With PBEsol, we obtain for hexagonal GaMo3C2 (space group P63/mmc) a unit-cell volume (Z = 2) of 145.8 Å³.
Calculations on cubic ordered Si0.5Sn0.5 (space group Fm-3m) with LDA yield a unit-cell volume of 169.7 Å³ and a number of atoms in the cell of 8.